* cubic PdMoTi2 (Fm-3m, No. 225): EAM (force field) unit-cell volume 270.3 Å³, number of formula units Z 4
* triclinic W2NiLi2O8 (P-1, No. 2): r2SCAN+U unit cell volume 134.0 Å³, number of formula units Z 1
* trigonal Pt2NbS3Se3 (P3m1, No. 156): vdW-DF cell volume V (Z = 1) 204.6 Å³
* La3Ti4O12 (R-3c): r²SCAN volume of the unit cell (hexagonal axes, Z = 6) 1419 Å³, volume per atom 12.45 Å³
* ThCr2Si2-type Ru2BaAs2: PBEsol unit cell volume 207.1 Å³, number of formula units Z 2, volume per atom 20.71 Å³
* RhNiCuSn (F-43m): PBEsol cell volume V 219.5 Å³, number of formula units Z 4
* tetragonal AuMg4Ba2Ge3 (P-4m2, No. 115): r²SCAN unit cell volume (10 atoms) 249.4 Å³, volume per atom 24.94 Å³
* tetragonal SnInTlZnP4 (I-4, No. 82): PBEsol volume of the conventional unit cell (16 atoms) 387.0 Å³
* Ga5Al3Sb8 (P3m1): PET-OMat-S (machine-learned potential) cell volume V (16 atoms) 481.9 Å³, volume per atom 30.12 Å³
* orthorhombic CsRb2B3H12 (Imm2, No. 44): r²SCAN unit cell volume (36 atoms) 618.1 Å³, volume per atom 17.17 Å³
* rhombohedral Zr7N6H2 (R-3m, No. 166): r²SCAN unit cell volume (hexagonal axes, 45 atoms) 514.8 Å³
* KSbO2 (R-3m): rev-vdW-DF2 cell volume (hexagonal axes, 12 atoms) 199.4 Å³
* brannerite-type zinc metavanadate (C2/m, No. 12): r²SCAN unit cell volume 200.3 Å³, number of atoms in the cell 18
* tetragonal Ni3Sc2 (I4/mmm, No. 139): r²SCAN cell volume 144.7 Å³, number of atoms in the cell 10
* Ba2FeSbO6 (Fm-3m): PET-OMat-S (machine-learned potential) (remark: not the ground state) unit cell volume (40 atoms) 552.7 Å³
* tetragonal AlCr7 (I4/mmm, No. 139): PBEsol volume of the conventional unit cell 183.5 Å³, number of formula units Z 2